First-principles data

* ZrCuSi (zirconium copper silicide) (Pnma): DFT-r2SCAN average on-site force constant of Zr 177 N/m, average on-site force constant of Cu 119 N/m, average on-site force constant of Si 168 N/m
* Ba2NiZrS5 (barium nickel zirconium sulfide) (Cmc2_1): r²SCAN+rVV10 average on-site force constant of Ba 84 N/m, average on-site force constant of Ni 127 N/m, average on-site force constant of Zr 137 N/m, average on-site force constant of S 106 N/m
* YPdAs (yttrium palladium arsenide) (Pnma): DFT-r2SCAN average on-site force constant of Y 128 N/m, average on-site force constant of Pd 64 N/m, average on-site force constant of As 136 N/m
* Ca(H2PO4)2·H2O (P-1): r²SCAN+rVV10 average on-site force constant of Ca 132 N/m, average on-site force constant of H 229 N/m, average on-site force constant of P 1066 N/m, average on-site force constant of O 433 N/m
* Rb2AgBr3 (rubidium silver bromide) (Pnma): r²SCAN+rVV10 average on-site force constant of Rb 30 N/m, average on-site force constant of Ag 42 N/m, average on-site force constant of Br 43 N/m
* SrCaAl2Si2N6 (P1): DFT-r2SCAN average on-site force constant of Sr 139 N/m, average on-site force constant of Ca 108 N/m, average on-site force constant of Al 363 N/m, average on-site force constant of Si 542 N/m, average on-site force constant of N 335 N/m
* Nd3MnGaS7 (neodymium manganese gallium sulfide) (P6_3): DFT-r2SCAN average on-site force constant of Nd 117 N/m, average on-site force constant of Mn 75 N/m, average on-site force constant of Ga 193 N/m, average on-site force constant of S 114 N/m
* Ca2P2O7·2H2O (P-1): DFT-r2SCAN average on-site force constant of Ca 129 N/m, average on-site force constant of H 260 N/m, average on-site force constant of P 1033 N/m, average on-site force constant of O 395 N/m